With DFT-LDA, we obtain for NbW2CN2 [#187] a cell volume (6 atoms) of 61.17 Å³. With MACE-MPA-0 (machine-learned potential), we obtain for MgY3O [#221] a cell volume (Z = 1) of 113.8 Å³ and a volume per atom of 22.75 Å³. Calculations on Ag2HgGeSe2Te2 [Fmm2] with GGA-PBEsol yield a cell volume of 912.3 Å³, a number of atoms in the cell of 32 and a volume per atom of 28.51 Å³. Calculations on Ta2W [#63] with r2SCAN meta-GGA yield a cell volume (Z = 4) of 206.6 Å³. Calculations on KCoNiIn9 [P-6m2] with GGA-PBE yield a cell volume of 295.8 Å³ and a number of atoms in the cell of 12. With GGA-PBE, we obtain for TiTaNi4 [#216] a cell volume (24 atoms) of 306.5 Å³. Calculations on B8P7N [#156] with GGA-PBEsol yield a cell volume of 172.6 Å³, a number of atoms in the cell of 16 and a volume per atom of 10.79 Å³. Calculations on NiTe2Br [R-3m] with r2SCAN meta-GGA yield a cell volume (hexagonal axes, 12 atoms) of 290.9 Å³. Calculations on HgZn4SSe4 [#160] with PET-OMat-S (machine-learned potential) yield a cell volume (hexagonal axes) of 727.1 Å³ and a number of formula units Z of 3. Calculations on EuTa2O6 [#62] with r2SCAN meta-GGA yield a cell volume of 467.3 Å³ and a number of atoms in the cell of 36. Calculations on LiPF6·3H2O [#186] with r²SCAN+rVV10 yield a cell volume (Z = 2) of 301.6 Å³ and a volume per atom of 8.870 Å³. With r²SCAN+rVV10, we obtain for Mn2GeTaSe6 [#2] a cell volume of 458.8 Å³ and a number of atoms in the cell of 20. With r2SCAN meta-GGA, we obtain for Ti3Ag [P4/nmm] a cell volume (Z = 2) of 137.8 Å³. With OFR2, we obtain for YPt5As [#123] a cell volume of 117.7 Å³ and a number of formula units Z of 1. Calculations on CsNbB2O6 [Cm] with r2SCAN meta-GGA yield a cell volume (20 atoms) of 297.6 Å³ and a volume per atom of 14.88 Å³. Calculations on SiGe [Pmm2] with DFT-LDA yield a cell volume (12 atoms) of 251.3 Å³. With DFT-LDA, we obtain for Ge4S2SeTe [#12] a cell volume (16 atoms) of 332.6 Å³ and a volume per atom of 20.79 Å³. With GGA-PBEsol, we obtain for Ba2Ca4AlPb [#2] a cell volume of 615.8 Å³ and a number of formula units Z of 2. Calculations on ScS (scandium monosulfide) [#194] with r²SCAN+rVV10 yield a cell volume of 71.76 Å³ and a number of formula units Z of 2. With SCAN, we obtain for Al2SbAs [#115] a cell volume of 103.4 Å³ and a number of formula units Z of 1. With GGA-PBE, we obtain for PbTeS11 [#1] a cell volume (13 atoms) of 463.8 Å³. Calculations on NaMg2AlS4 [#82] with r²SCAN+rVV10 yield a cell volume of 361.4 Å³ and a number of atoms in the cell of 16. With rev-vdW-DF2, we obtain for L12 NiPt3 a cell volume of 57.34 Å³ and a number of atoms in the cell of 4. With MACE-MPA-0 (machine-learned potential), we obtain for RbScTa2O6 [#121] a cell volume of 252.7 Å³ and a number of atoms in the cell of 20.